Computed values

PBEsol+DMFT run on V2Se3 (P-1) (remark: not the ground state) finished: Sommerfeld coefficient γ = 61.00 mJ/(mol K²)
r²SCAN run on LiPt2CdH (P4/mmm) finished: E_hull = 21 meV per atom, cohesive energy of the solid = 3.73 eV/atom, N(EF) = 0.20 per eV per atom, γ_band = 2.35 mJ/(mol K²), ρ = 13.24 g/cc, DFT+SOC formation energy = -0.433 eV/atom
PBEsol+DMFT run on RbMoTeO6 (P312), +1% strain applied along the [0001] axis finished: Sommerfeld coefficient γ = 7.686 mJ/(mol K²)
r²SCAN run on HfTiMo4 (F-43m) finished: E_hull = 80 meV per atom, cohesive energy of the solid = 5.67 eV/atom, N(EF) = 0.50 per eV per atom, γ_band = 7.02 mJ/(mol K²), ρ = 9.71 g/cc, DFT+SOC formation energy = -0.077 eV/atom
PBEsol+DMFT run on CrCo3S6 (R-3) finished: Sommerfeld coefficient γ = 27.00 mJ/(mol K²)
r²SCAN run on Sc2(CN2)3 (R-3c) finished: S_vib(50 K) = 9 J/(mol K), S_vib(100 K) = 38 J/(mol K), S_vib(200 K) = 110 J/(mol K), S_vib(298 K) = 173 J/(mol K), S_vib(600 K) = 312 J/(mol K), S_vib(1000 K) = 433 J/(mol K)
r²SCAN+rVV10 run on CsTi5Te8 (C2/m) finished: E_hull = 5 meV per atom, cohesive energy of the solid = 4.20 eV/atom, N(EF) = 0.38 per eV per atom, γ_band = 12.5 mJ/(mol K²), ρ = 6.00 g/cc, DFT+SOC formation energy = -0.946 eV/atom
r²SCAN run on Mg3Pt5 (Cmmm) finished: E_hull = 1 meV per atom, cohesive energy of the solid = 4.96 eV/atom, N(EF) = 0.49 per eV per atom, γ_band = 9.28 mJ/(mol K²), ρ = 14.19 g/cc, DFT+SOC formation energy = -0.733 eV/atom